crystal & space group & method & energy above hull [meV/atom] & density [g/cm³] \\
\hline
KU(PO4)2 & R-3 & r2SCAN+U & 10 & 4.23 \\